Calculated properties

DFT (PBEsol) run on Ni3Fe [I4/mmm] finished: volume of the unit cell (8 atoms) = 84.65 Å³
r2SCAN meta-GGA run on Ra2Pd2Hg [Immm] finished: volume of the unit cell = 295.8 Å³, number of atoms in the cell = 10